Computed values

We ran r²SCAN on Al1 Ca1 Co2 Si2 (space group Pmm2) and found that its magnetic moment per formula unit is 0.00 μB.
We ran rev-vdW-DF2 on BaMnAsCl (space group Cm) and found that its magnetic moment per formula unit is 0.00 μB.
When Na3As (space group P63/mmc) is calculated with r²SCAN, the magnetic moment per formula unit is 0.00 μB.
We ran r²SCAN on H12 Mg3 Rh2 (space group R3) and found that its magnetic moment per formula unit is 0.00 μB.
When Bi1 Pd3 (space group Pmma) is calculated with r²SCAN+rVV10, the magnetic moment per formula unit is 0.00 μB.
When CdMn4Se4Te (space group Cm) is calculated with HSE06 (remark: not the ground state), the magnetic moment per formula unit is 20.0 μB.
When Co1 H1 Pd2 Tl1 (space group Pmmm) is calculated with r²SCAN, the magnetic moment per formula unit is 0.00 μB.
We ran r²SCAN on Be3 S4 Zr1 (space group P3m1) and found that its magnetic moment per formula unit is 0.00 μB.